DFT results

r2SCAN+rVV10 gives NiCu₃Te₄ (I4̄2m, No. 121) a volume of the conventional unit cell (Z = 2) of 384.5 Å³.